Computed values

## KErIn2Br6 [R3]
hybrid DFT (HSE06) results
remark: 4f levels left out
computed E_g: 4.0 eV

## orthorhombic LiAg₂BrCl₂ [Cmc2₁, no. 36]
hybrid DFT (HSE06) results
computed E_g: 3.3 eV

## trigonal ordered In₀.₂₅Ga₀.₇₅P [P3m1, no. 156], -1.2% biaxial strain in the (10-10) plane
DFT (r2SCAN) results
computed E_g: 1.1 eV

## monoclinic Ca₂Zn₂SeS₃ [C2, no. 5]
DSH results
computed E_g: 3.9 eV